Ba4(CN2)N2 in Pnma, interstitial Cu
functional: r²SCAN
remark: may include the filling of a band
binding energy of a single interstitial Cu atom: -1.51 eV